First-principles data

| crystal | symmetry | system | functional | change in the cell's net magnetic moment due to a single carbon interstitial [μ_B] |
|---|---|---|---|---|
| rhombohedral Hf5CN4 | No. 166 | carbon interstitial (C_i) | r²SCAN | 0.00 |